At the AFQMC on cohesion (against r²SCAN+rVV10) level, Mg3ZnS4 [P-43m] shows a cohesive energy correction ΔE_coh from AFQMC of -0.11 eV per atom.
According to AFQMC on cohesion (against r²SCAN), MgBe8C3N2 [P-3m1] has a cohesive energy correction ΔE_coh from AFQMC of -0.24 eV per atom.
At the AFQMC on cohesion (against r²SCAN) level, MgGa2GeN4 [I-42m] shows a cohesive energy correction ΔE_coh from AFQMC of 0.08 eV per atom.
According to AFQMC on cohesion (against r²SCAN+rVV10), Li2BeGeO4 [C2221] has a cohesive energy correction ΔE_coh from AFQMC of -0.07 eV per atom.